Simulation summary

Al8 Eu1 Sr1 (Cmmm, orthorhombic) / PET-OMat-S (machine-learned potential) / unit cell volume (20 atoms): 436.3 Å³